{"formula": "La3Au3SbP2H3", "sg": "No. 146", "case": "on the lattice of La3Au3SbAs2H3", "xc": "r2SCAN", "remark": "without LO-TO splitting", "highest zone-center phonon [cm-1]": 1230}
{"formula": "SrTi(PO4)2", "sg": "No. 15", "xc": "r2SCAN", "remark": "without LO-TO splitting", "highest zone-center phonon [cm-1]": 1192}